Measurements on SrMoO3 (Pm-3m) find a standard entropy of 30.7 cal/(mol K) (298 K). r2SCAN+U predicts that SrMoO3 (P21/m) has a phonon entropy at 50 K of 7.5 J/(mol K), a phonon entropy at 100 K of 29.0 J/(mol K), a phonon entropy at 200 K of 74.0 J/(mol K), a phonon entropy at 298 K of 110.5 J/(mol K), a phonon entropy at 600 K of 188.0 J/(mol K) and a phonon entropy at 1000 K of 249.0 J/(mol K).